According to r²SCAN+rVV10, TiTeSe (space group P3m1) has a product of resistivity and electron mean free path along the least favourable axis of 214 ×10⁻¹⁶ Ω m². At the DFT (r2SCAN) level, Ta2Fe5SiB2 (space group P4/mbm) shows a Vzz at the Ta nucleus of 18.4 ×10²¹ V/m², an EFG asymmetry parameter η at the Ta site of 0.02, an unsigned quadrupole coupling constant (QCC) of Ta of 1412 MHz, a highest Ta NQR frequency of 302 MHz, a Vzz at the Si nucleus of 1.82 ×10²¹ V/m² and an EFG asymmetry parameter η at the Si site of 0.00. According to hybrid DFT (HSE06), the potassium protactinium oxide K12PaO7 (space group R-3) has a computed electronic band gap of 0.00 eV. According to r²SCAN with HSE06 band edges, Mn on Y's site in Ba2Y2O5 (space group C2/m) (in the growth that favours it most) (remark: further charges may be stable) has a defect formation energy of the +1 charge state for EF at the valence band edge of 0.05 eV and a defect formation energy of the -1 charge state for EF at the valence band edge of 4.26 eV.